First-principles data

crystal; symmetry; theory; correction by AFQMC to the cohesive energy [eV per atom]
Ag₂BiIO₆; R3; AFQMC on cohesion (against r2SCAN+rVV10); -0.19
silicon monophosphide; R3m; AFQMC on cohesion (against r2SCAN); 0.11
CsK₂As; Fm3̄m; AFQMC on cohesion (against r2SCAN); -0.01